Within PBE0+SOC, ZnGeO3 in Amm2, no. 38 is found to have a cell volume V (10 atoms) of 143.4 Å³ and a volume per atom of 14.34 Å³.
Within RPBE, TlZnScC2 in P-4m2, no. 115 is found to have a cell volume V (5 atoms) of 91.80 Å³.